orthorhombic BaPd6In6 (space group Immm) was studied in DFT-r2SCAN, where its permittivity at 633 nm (ε1) equals -4.3 and its permittivity at 633 nm (ε2) equals 16. InTaF6 (space group P1) was studied in DFT-r2SCAN (remark: without LO-TO splitting), where its top optical phonon equals 681 cm⁻¹. Au2CdZn3AlGaS8 (space group P1) was studied in BLYP+D3, where its mean electron mass equals 0.17 electron masses. K3NaTh2Se6 (space group C2/m) was studied in r²SCAN+rVV10, where its quadrupole coupling size (Th) equals 902 MHz and its highest NQR line (Th) equals 265 MHz. Within DFT-r2SCAN, hexagonal YHf3 (space group P6_3/mmc) is found to have a field gradient Vzz (Y) of 6.89 ×10²¹ V/m², a field gradient's asymmetry (Y) of 0.00, a field gradient Vzz (Hf) of 10.5 ×10²¹ V/m², a field gradient's asymmetry (Hf) of 0.29, a quadrupole coupling size (Hf) of 855 MHz and a highest NQR line (Hf) of 182 MHz. Cu2MgBr4 (space group I-42m) was studied in r²SCAN+rVV10 shifted to the HSE06 gap, where its refractive index at 589 nm (across c) equals 1.98 and its refractive index at 589 nm (along c) equals 1.95. MoN (space group P63/mmc) (+0.5% uniaxial strain along [0001]) was studied in DFT-PBEsol, where its density of states within about 0.2 eV of the Fermi level equals 0.376 states/eV per atom, its energy relative to the unstrained cell equals 0.513 meV/atom and its uniaxial stress, positive in tension equals 3.479 GPa. Mobile holes (h⁺) in monoclinic AgP3O8 (space group C2/m) was studied in r²SCAN + SOC (remark: The holes are so heavy that they may hop rather than move in bands, which the calculation assumes), where its Seebeck coefficient at 600 K (doping 1e+18 per cm³) equals 839 μV/K, its Seebeck coefficient at 600 K (doping 1e+19 per cm³) equals 641 μV/K, its Seebeck coefficient at 600 K (doping 1e+20 per cm³) equals 442 μV/K and its Seebeck coefficient at 600 K (doping 1e+21 per cm³) equals 240 μV/K. Within r²SCAN+U+rVV10, triclinic C4H20Cl4CoN2O4 (space group P-1) is found to have a quadrupole coupling size (Co) of 113 MHz and a highest NQR line (Co) of 23.2 MHz. Within r²SCAN with HSE06 band edges, VPt3 on In2AsP(110) (remark: this method failed its lab check) is found to have an electron barrier of 0.17 eV and a hole barrier of 0.58 eV. hexagonal Sc5Mg4 (space group P6_3/mcm) was studied in DFT-r2SCAN, where its nearest neighbours (Sc–Mg) equals 2.92 Å, its nearest neighbours (Mg–Mg) equals 3.14 Å and its nearest neighbours (Sc–Sc) equals 3.14 Å. CrCl3 (space group C2/m) was studied in BLYP (remark: it relaxed far from the starting structure), where its energy of formation equals -1.22 eV per atom. When it is measured, the formation enthalpy is -136.2 kcal/mol (violet form). Within DFT-r2SCAN, hexagonal V3Ag4 (space group P6/mmm) is found to have a density of 8.957 g/cm³, a mean distance to the nearest neighbour of 2.573 Å, a lattice constant a of 4.828 Å, a lattice constant c of 5.367 Å and a mean distance from the Ag site to its first shell of neighbours of 2.947 Å. Within r²SCAN+rVV10, monoclinic CdPdBr5 (space group C2/c) is found to have a unscreened plasma energy of free electrons of 2.22 eV, a least unscreened plasma energy over polarisations of 0.21 eV, a lowest plasmon of 2.50 eV, a width of clear window above plasmon of 1.21 eV, a sunlight absorbed by an opaque piece of 66 % and a daylight through a 10 nm film of 63 %. Within DFT-HSE06, O 1s core electrons in pyrochlore calcium pyrotantalate is found to have a binding energy from the valence band top of 527.64 eV. Within rev-vdW-DF2, orthorhombic Ta3WTe2S6 (space group Imm2) is found to have a density of 7.75 g/cm³, an energy above competing phases of 69 meV/atom and a states at Fermi level of 0.59 per eV per atom. C7H7Ag2BrO8S (space group P-1) was studied in r²SCAN+rVV10, where its elastic constant (C11) equals 58.5 GPa, its elastic constant (C12) equals 22.1 GPa, its elastic constant (C13) equals 29.8 GPa, its elastic constant (C22) equals 53.7 GPa, its elastic constant (C23) equals 17.4 GPa and its elastic constant (C33) equals 33.9 GPa. Cl on Se's site next to a vacancy of W in 2H-WSe2 (space group P63/mmc) was studied in DFT-HSE06, where its binding energy (positive if they attract) (Fermi level at the valence band's top) equals 1.25 eV, its binding energy (positive if they attract) (Fermi level at mid-gap) equals 1.92 eV, its binding energy (positive if they attract) (Fermi level at the conduction band's bottom) equals 2.30 eV and its binding energy (positive if they attract) (between neutral defects) equals 2.50 eV. Within DFT-r2SCAN, Sc4N3H3 (space group C2/m) is found to have a bulk modulus of 134 GPa. monoclinic Cu2WO5 (space group C2/m) was studied in DFT-r2SCAN, where its net moment equals 0.00 μB per atom. orthorhombic Sc3IrGaAl2Ge2 (space group Amm2) was studied in DFT-r2SCAN, where its mean Bader charge (Sc) equals 1.54 e, its mean Bader charge (Ir) equals -3.63 e, its mean Bader charge (Ga) equals -0.04 e, its mean Bader charge (Al) equals 1.69 e and its mean Bader charge (Ge) equals -2.16 e. trigonal Ag2CrS2F (space group P-3m1) was studied in r²SCAN shifted to the HSE06 gap, where its theoretical onset above band gap equals 0.47 eV, its onset of direct absorption at 10 per μm equals 2.20 eV, its direct absorption at 589 nm equals 5.3 per μm and its efficiency of an ideal solar cell 0.5 μm thick by direct absorption equals 18.9 %. Within DFT-r2SCAN, tetragonal TaNiRuZn (space group I-4m2) is found to have a states at the Fermi level of 0.32 per eV per atom. rhombohedral La4Ag2PbGa (space group R-3m) was studied in PET-OMat-S (machine-learned potential), where its elastic constant C44 equals 13.85 GPa, its Poisson's ratio (Hill average) equals 0.351, its longitudinal speed of sound in a polycrystal equals 3.027 km/s, its transverse speed of sound in a polycrystal equals 1.451 km/s and its elastic Debye temperature equals 157.9 K. Zn(OH)2 (space group P212121) was studied in DFT-r2SCAN, where its mean on site force constant (Zn) equals 196 N/m, its mean on site force constant (O) equals 372 N/m and its mean on site force constant (H) equals 246 N/m. the orthorhombic TaRe4C5 (131) surface (space group Amm2) was studied in DFT-r2SCAN, where its surface energy equals 3.57 J/m². GaSe (0001) [P-6m2]/TlInS2 (0001) [P6_3/mmc] was studied in r²SCAN+rVV10, where its work of separation equals 0.198 J/m², its shortest distance across equals 3.74 Å and its interface dipole equals 0.0924 eV. the orthorhombic Sc3AgS (103) surface (space group Pnma) was studied in DFT-r2SCAN, where its work function equals 3.47 eV. Within DFT-r2SCAN, cubic Ca12MgCu6 (space group Im-3) is found to have a states at the Fermi level of 0.68 per eV per atom. Au (111) [Fm-3m]/CaNb2O6 (100) [Pbcn] was studied in r²SCAN+rVV10 with HSE06 band edges (remark: this method failed a lab check: a barrier's change between two metals on one substrate), where its electron barrier equals 4.44 eV and its hole barrier equals 0.847 eV. hexagonal Y3IrAl3Ge2 (space group P-62m) was studied in DFT-r2SCAN, where its unscreened plasma energy of free electrons equals 2.81 eV, its least unscreened plasma energy over polarisations equals 2.59 eV, its lowest plasmon equals 15.55 eV, its sunlight absorbed by an opaque piece equals 53 %, its daylight through a 10 nm film equals 22 % and its width of hyperbolic range equals 0.00 eV. tetragonal RhPd4Zn5 (space group P4/mmm) (uniaxially strained by +3% along [001]) was studied in vdW-DF2, where its volume equals 15.8 Å³ per atom.